Calculated properties

r2SCAN+D3(BJ) gives a sheet of WMo2S3Te3 (Cm) (2 layers) a cleavage energy of 0.65 J/m². r²SCAN gives Ga₃AlP₄ (P4̄3m, no. 215) a largest shear thickness coupling k2 of 0.2 %, a largest clamped film e31f of 0.10 C/m² and a largest harvesting figure of 0.1 GPa. r²SCAN predicts that a (100) slab of Ho₃Fe₂Ge₄ (C2/m, no. 12) (different surface termination) has a surface energy of 1.33 J/m². r²SCAN gives La3O3(O2)2 (Cm) a bulk modulus of 88 GPa. r²SCAN predicts that PdGa₈ (I4/mmm, no. 139) has an interband ε2 (3 eV) of 7.4 and an interband ε2 (5 eV) of 2.5. r²SCAN gives Zr₂Zn₃ (P4/mbm, no. 127) a resistivity times mean free path along worst axis of 55.5 ×10⁻¹⁶ Ω m². r²SCAN predicts that a (100) slab of Al₅As₃Se₃ (Cm, no. 8) (remark: may be polar) has a surface energy of 0.76 J/m². r2SCAN with HSE06 band edges predicts that a Li_{K} center in K₂LiGaF₆ (Fm3̄m, no. 225) has a unpaired electrons (charge +1) of 1, a unpaired electrons (charge 0) of 0.00 and a unpaired electrons (charge -2) of 0.00. r²SCAN predicts that Cu₆Zn₂Al (Cmmm, no. 65) has a magnetic moment of 0.00 μB per atom. r²SCAN gives YAuSb₂ (P4/nmm, no. 129) a states at Fermi level with spin-orbit coupling of 0.29 per eV per atom. r²SCAN predicts that Co₂TaAl₃ (Cmmm, no. 65) (remark: without LO-TO splitting) has a highest zone-center phonon of 405 cm⁻¹. r2SCAN with HSE06 band edges gives a F_{O} center in BaWTeO₅F₂ (P2₁/c, no. 14) (Wyckoff 4e, fractional coordinates (0.41, 0.25, 0.99), defect formation energy minimized over allowed chemical potentials) (remark: further charges may be stable) a formation energy with Fermi level in mid gap of 0.23 eV. r2SCAN+rVV10 gives C8H12MnN10O2 (Cc) a largest spin moment within a sphere of 4.20 μB, a mean spin splitting in the top 1 eV of filled states of 0.005 eV, a mean spin splitting in the bottom 1 eV of empty states of 0.011 eV and a best other order less best altermagnet of 0.5 meV per magnetic atom. r2SCAN+rVV10 predicts that a (010) slab of Sc₅SbTe₅ (C2/m, no. 12) has a work function of 3.79 eV. r²SCAN gives Mg₈IrPt₂ (C2/m, no. 12) a states at the Fermi level of 0.34 per eV per atom. r2SCAN+rVV10 predicts that Ag₂CdSnS₄ (I4̄2m, no. 121) (T/K = 300) has a cubic forces at classical thermal displacements percent of harmonic of 23, a four phonon percent of heat carrying phonons scattering of 42 and a tunnelling percent of conductivity of 26.